## Bi4O3S3 (space group C2, #5)
r2SCAN+D3(BJ)-ATM results
cell volume V: 433.8 Å³
number of formula units Z: 2
volume per atom: 21.69 Å³

## indium gallium nitride (InGa2N3) (space group P3m1, #156)
DFT-PBEsol results
unit-cell volume: 76.11 Å³
number of formula units Z: 1

## alpha-PbO2 (space group Pbcn)
r2SCAN+rVV10 results
volume of the unit cell (12 atoms): 162.2 Å³
volume per atom: 13.52 Å³

## intermetallic IrPt3 (space group Pm-3m, #221)
DFT-PBEsol results
volume of the conventional unit cell: 58.97 Å³
number of formula units Z: 1
volume per atom: 14.74 Å³

## InGaAlBAsN3 (space group P1, #1)
DFT-PBEsol results
cell volume V (Z = 1): 100.5 Å³
volume per atom: 12.56 Å³

## intermetallic CeSnBi2 (space group C2/m, #12)
PET-OMat-S (machine-learned potential) results
unit cell volume: 232.6 Å³
number of formula units Z: 2

## ordered Cd0.5Mg0.5S0.5Se0.5 (space group Pm, #6)
SCAN+rVV10 results
conventional cell volume: 202.4 Å³
number of atoms in the cell: 8
volume per atom: 25.30 Å³

## α-cristobalite germanium dioxide (space group P4_12_12, #92)
OFR2 results
volume of the unit cell: 167.5 Å³
number of atoms in the cell: 12

## SiGe (space group Pm, #6)
DFT-PBEsol results
volume of the conventional unit cell: 171.5 Å³
number of formula units Z: 4
volume per atom: 21.44 Å³

## lithium titanium copper phosphide (Li4TiCuP3) (space group Imm2, #44)
r2SCAN+rVV10 results
conventional cell volume: 282.6 Å³
number of atoms in the cell: 18

## ordered MgMnS1.5Se0.5 (space group R-3m, #166)
DFT (r2SCAN) results
remark: not the ground state
unit cell volume (hexagonal axes): 438.4 Å³
number of atoms in the cell: 24

## CsC3N3Se3 (space group C2/c, #15)
r2SCAN+rVV10 results
cell volume: 903.6 Å³
number of atoms in the cell: 40

## sodium silver nickel fluoride (Na2AgNiF6) (space group P2_1/c, #14)
DFT (r2SCAN) results
cell volume V: 251.6 Å³
number of atoms in the cell: 20

## ruthenium iridium beryllium silicide (Ru2Ir2BeSi2) (space group Pnma, #62)
DFT (r2SCAN) results
cell volume: 346.6 Å³
number of atoms in the cell: 28

## CsRbTlInO4 (space group P2/m, #10)
MACE-MPA-0 (machine-learned potential) results
unit cell volume: 140.8 Å³
number of formula units Z: 1

## W2SnSe4Te2 (space group P3m1, #156)
rVV10 results
unit cell volume (Z = 1): 226.1 Å³

## BaCeFe2O6 (space group P4/mmm)
SevenNet-l3i5 (machine-learned potential) results
cell volume V (10 atoms): 124.9 Å³

## intermetallic Ti3Ir2PtAl3 (space group P-62m, #189)
BLYP results
volume of the conventional unit cell (9 atoms): 146.1 Å³
volume per atom: 16.23 Å³

## Cd5Se2Te3 (space group R3m, #160)
Stillinger-Weber (force field) results
conventional cell volume (hexagonal axes): 940.8 Å³
number of formula units Z: 3
volume per atom: 31.36 Å³

## cesium copper titanium selenide (Cs2Cu2TiSe4) (space group P4_2/mcm, #132)
CHGNet 0.3.0 (machine-learned potential) results
cell volume V (Z = 2): 509.7 Å³

## ordered BaSrTiTe3.5Se0.5 (space group P1, #1)
MACE-MPA-0+D3(BJ) (machine-learned potential) results
volume of the unit cell (14 atoms): 481.0 Å³

## intermetallic Y2NiZn (space group Amm2, #38)
DFT (r2SCAN) results
volume of the conventional unit cell (8 atoms): 174.1 Å³

## intermetallic Ce2Ir3Al9 (space group Cmcm, #63)
DFT (r2SCAN) results
unit cell volume: 949.8 Å³
number of atoms in the cell: 56

## double perovskite LiBa2ReO6 (space group Fm-3m, #225)
DFT-PBEsol results
cell volume: 522.7 Å³
number of atoms in the cell: 40
volume per atom: 13.07 Å³

## Cs2AgBiCl6 double perovskite (space group Fm-3m)
vdW-DF3-opt2 results
cell volume (40 atoms): 1234 Å³

## americium tantalum oxide (Am3TaO7) (space group Cmcm, #63)
DFT (r2SCAN) results
volume of the conventional unit cell: 623.9 Å³
number of atoms in the cell: 44

## YCr(BO3)2 (space group R-3, #148)
DFT (r2SCAN) results
unit cell volume (hexagonal axes, 30 atoms): 305.4 Å³

## potassium mercury tin sulfide (K2Hg3Sn2S8) (space group C2, #5)
DFT-PBEsol results
unit cell volume: 824.5 Å³
number of formula units Z: 2
volume per atom: 27.48 Å³

## ordered Cd0.6Hg0.4S (space group R3m, #160)
r2SCAN+D3(BJ) results
unit cell volume (hexagonal axes): 757.6 Å³
number of atoms in the cell: 30
volume per atom: 25.25 Å³

## Mo3Rh (space group Pm-3n)
DFT (r2SCAN) results
unit cell volume (8 atoms): 122.0 Å³

## Ta2Se3S3 (space group Pm, #6)
rev-vdW-DF2 results
cell volume: 324.2 Å³
number of formula units Z: 2

## VS4Br (space group C2/c, #15)
r2SCAN+rVV10 results
volume of the conventional unit cell (24 atoms): 536.6 Å³